Calculated properties

When Rb3MgCl5 [I4/mcm] is calculated with r2SCAN+rVV10, the formation enthalpy is -2.3 eV atom⁻¹.
We ran r2SCAN+rVV10 on C10H12O4 [P-1] and found that its formation enthalpy is -0.3 eV atom⁻¹.
We ran DFT (r2SCAN) on Ba5AuIn4 [P4/mmm] and found that its formation enthalpy is -0.6 eV atom⁻¹.
When Tl2PbCu2Br6 [C2/m] is calculated with r2SCAN+rVV10, the formation enthalpy is -0.7 eV atom⁻¹.
When Na5GaGe2 [Ibam] is calculated with DFT (r2SCAN), the formation enthalpy is -0.1 eV atom⁻¹.
We ran PET-OMat-S+D3(BJ) (machine-learned potential) on LuSeCl [Pmmn] and found that its formation enthalpy is -2.2 eV atom⁻¹.
When CsRbCdFeH6 [P3m1] is calculated with DFT (r2SCAN), the formation enthalpy is -0.2 eV atom⁻¹.
We ran DFT (r2SCAN) on LiDyZrS4 [Imma] and found that its formation enthalpy is -2.0 eV atom⁻¹.